Simulation summary

- AuGaS2 (space group Cc): r2SCAN meta-GGA centre wavenumber of the strongest Raman band 204 1/cm, percent of the area under the Raman spectrum due to the strongest band 48, scattering efficiency of the strongest Raman line 2400 ×10⁻⁹ per cm per sr, spectrally integrated Raman efficiency (all bands) 5000 ×10⁻⁹ per cm per sr, average electronic contribution to the dielectric constant 6.87
- FSSm (space group P4/nmm): r2SCAN meta-GGA centre wavenumber of the strongest Raman band 273 1/cm, percent of the area under the Raman spectrum due to the strongest band 41, scattering efficiency of the strongest Raman line 170 ×10⁻⁹ per cm per sr, spectrally integrated Raman efficiency (all bands) 420 ×10⁻⁹ per cm per sr, average electronic contribution to the dielectric constant 5.37
- As3Be2Ge2P (space group C2): r2SCAN meta-GGA centre wavenumber of the strongest Raman band 222 1/cm, percent of the area under the Raman spectrum due to the strongest band 26, scattering efficiency of the strongest Raman line 5700 ×10⁻⁹ per cm per sr, spectrally integrated Raman efficiency (all bands) 22000 ×10⁻⁹ per cm per sr, average electronic contribution to the dielectric constant 10.75
- orthorhombic perovskite LaO3Tm: r2SCAN meta-GGA centre wavenumber of the strongest Raman band 370 1/cm, percent of the area under the Raman spectrum due to the strongest band 14, scattering efficiency of the strongest Raman line 60 ×10⁻⁹ per cm per sr, spectrally integrated Raman efficiency (all bands) 420 ×10⁻⁹ per cm per sr, average electronic contribution to the dielectric constant 4.26
- ordered Mg0.5Cd0.5Te (space group Amm2): r2SCAN+rVV10 and r2SCAN centre wavenumber of the strongest Raman band 117 1/cm, percent of the area under the Raman spectrum due to the strongest band 44, scattering efficiency of the strongest Raman line 1800 ×10⁻⁹ per cm per sr, spectrally integrated Raman efficiency (all bands) 4000 ×10⁻⁹ per cm per sr, average electronic contribution to the dielectric constant 5.93
- Mg2C3 (space group Pnnm): r2SCAN meta-GGA centre wavenumber of the strongest Raman band 1216 1/cm, percent of the area under the Raman spectrum due to the strongest band 47, scattering efficiency of the strongest Raman line 820 ×10⁻⁹ per cm per sr, spectrally integrated Raman efficiency (all bands) 1700 ×10⁻⁹ per cm per sr, average electronic contribution to the dielectric constant 5.14
- Ba4BiAsO (space group I4mm): r2SCAN+rVV10 and r2SCAN centre wavenumber of the strongest Raman band 71 1/cm, percent of the area under the Raman spectrum due to the strongest band 47, scattering efficiency of the strongest Raman line 1400 ×10⁻⁹ per cm per sr, spectrally integrated Raman efficiency (all bands) 3100 ×10⁻⁹ per cm per sr, average electronic contribution to the dielectric constant 8.17
- GaInTe4Zn (space group I-4): r2SCAN+rVV10 and r2SCAN centre wavenumber of the strongest Raman band 105 1/cm, percent of the area under the Raman spectrum due to the strongest band 53, scattering efficiency of the strongest Raman line 14000 ×10⁻⁹ per cm per sr, spectrally integrated Raman efficiency (all bands) 27000 ×10⁻⁹ per cm per sr, average electronic contribution to the dielectric constant 9.03